DFT results

Compound, Space group, Functional, Result
LaCoGa, C2/m, r2SCAN, orbital-resolved DOS at E_F for La 5d (eV⁻¹ per La atom) 0.29; orbital-resolved DOS at E_F for La 4f (eV⁻¹ per La atom) 0.079; orbital-resolved DOS at E_F for Co 3d (eV⁻¹ per Co atom) 0.82; orbital-resolved DOS at E_F for Ga 4s (eV⁻¹ per Ga atom) 0.018; orbital-resolved DOS at E_F for Ga 4p (eV⁻¹ per Ga atom) 0.47
BaIrO3 (barium iridium trioxide), R-3m, r2SCAN, orbital-resolved DOS at E_F for Ba 5d (eV⁻¹ per Ba atom) 0.061; orbital-resolved DOS at E_F for Ir 5d (eV⁻¹ per Ir atom) 1.04; orbital-resolved DOS at E_F for O 2p (eV⁻¹ per O atom) 0.27
Sr3Al8, Immm, r2SCAN, orbital-resolved DOS at E_F for Sr 4d (eV⁻¹ per Sr atom) 0.48; orbital-resolved DOS at E_F for Al 3p (eV⁻¹ per Al atom) 0.34
MgPt3Sn5, C2/c, r2SCAN, orbital-resolved DOS at E_F for Pt 5d (eV⁻¹ per Pt atom) 0.18; orbital-resolved DOS at E_F for Sn 5s (eV⁻¹ per Sn atom) 0.10; orbital-resolved DOS at E_F for Sn 5p (eV⁻¹ per Sn atom) 0.29
Ca2Si9B36C, Cm, r2SCAN, orbital-resolved DOS at E_F for Ca 3d (eV⁻¹ per Ca atom) 0.094; orbital-resolved DOS at E_F for Si 3p (eV⁻¹ per Si atom) 0.51; orbital-resolved DOS at E_F for B 2p (eV⁻¹ per B atom) 0.17; orbital-resolved DOS at E_F for C 2p (eV⁻¹ per C atom) 0.40
VPd6Sb, P4/mmm, r2SCAN, orbital-resolved DOS at E_F for V 3d (eV⁻¹ per V atom) 1.74; orbital-resolved DOS at E_F for Pd 4d (eV⁻¹ per Pd atom) 0.31; orbital-resolved DOS at E_F for Sb 5s (eV⁻¹ per Sb atom) 0.018; orbital-resolved DOS at E_F for Sb 5p (eV⁻¹ per Sb atom) 0.58
BaCu2P4, Fddd, r2SCAN, orbital-resolved DOS at E_F for Ba 5d (eV⁻¹ per Ba atom) 0.079; orbital-resolved DOS at E_F for Cu 3d (eV⁻¹ per Cu atom) 0.042; orbital-resolved DOS at E_F for P 3p (eV⁻¹ per P atom) 0.10
Co2Pt, Pnma, r2SCAN, orbital-resolved DOS at E_F for Co 3d (eV⁻¹ per Co atom) 0.83; orbital-resolved DOS at E_F for Pt 5d (eV⁻¹ per Pt atom) 0.33
Sc5Pd4Sn, P4/mmm, r2SCAN, orbital-resolved DOS at E_F for Sc 3d (eV⁻¹ per Sc atom) 0.77; orbital-resolved DOS at E_F for Pd 4d (eV⁻¹ per Pd atom) 0.19; orbital-resolved DOS at E_F for Sn 5s (eV⁻¹ per Sn atom) 0.051; orbital-resolved DOS at E_F for Sn 5p (eV⁻¹ per Sn atom) 0.22
TiNi6In, P-6m2, r2SCAN, orbital-resolved DOS at E_F for Ti 3d (eV⁻¹ per Ti atom) 0.41; orbital-resolved DOS at E_F for Ni 3d (eV⁻¹ per Ni atom) 0.69; orbital-resolved DOS at E_F for In 5s (eV⁻¹ per In atom) 0.029; orbital-resolved DOS at E_F for In 5p (eV⁻¹ per In atom) 0.22
Cu15ZnAl4, P4/mmm, r2SCAN, orbital-resolved DOS at E_F for Cu 3d (eV⁻¹ per Cu atom) 0.095; orbital-resolved DOS at E_F for Zn 3d (eV⁻¹ per Zn atom) 0.007; orbital-resolved DOS at E_F for Al 3p (eV⁻¹ per Al atom) 0.47
Ti2AlSn, P4/mmm, r2SCAN, orbital-resolved DOS at E_F for Ti 3d (eV⁻¹ per Ti atom) 0.96; orbital-resolved DOS at E_F for Al 3p (eV⁻¹ per Al atom) 0.12; orbital-resolved DOS at E_F for Sn 5s (eV⁻¹ per Sn atom) 0.015; orbital-resolved DOS at E_F for Sn 5p (eV⁻¹ per Sn atom) 0.11
Cu5AuZn6, Cmmm, r2SCAN, orbital-resolved DOS at E_F for Cu 3d (eV⁻¹ per Cu atom) 0.067; orbital-resolved DOS at E_F for Au 5d (eV⁻¹ per Au atom) 0.057; orbital-resolved DOS at E_F for Zn 3d (eV⁻¹ per Zn atom) 0.006
AgSn, P21/m, r2SCAN, orbital-resolved DOS at E_F for Ag 4d (eV⁻¹ per Ag atom) 0.059; orbital-resolved DOS at E_F for Sn 5s (eV⁻¹ per Sn atom) 0.074; orbital-resolved DOS at E_F for Sn 5p (eV⁻¹ per Sn atom) 0.48
Au2SbAs, R-3m, r2SCAN, orbital-resolved DOS at E_F for Au 5d (eV⁻¹ per Au atom) 0.14; orbital-resolved DOS at E_F for Sb 5s (eV⁻¹ per Sb atom) 0.033; orbital-resolved DOS at E_F for Sb 5p (eV⁻¹ per Sb atom) 0.59; orbital-resolved DOS at E_F for As 4s (eV⁻¹ per As atom) 0.031; orbital-resolved DOS at E_F for As 4p (eV⁻¹ per As atom) 0.66
Ca3Ni4Zn4, I-43m, r2SCAN, orbital-resolved DOS at E_F for Ca 3d (eV⁻¹ per Ca atom) 0.59; orbital-resolved DOS at E_F for Ni 3d (eV⁻¹ per Ni atom) 0.74; orbital-resolved DOS at E_F for Zn 3d (eV⁻¹ per Zn atom) 0.015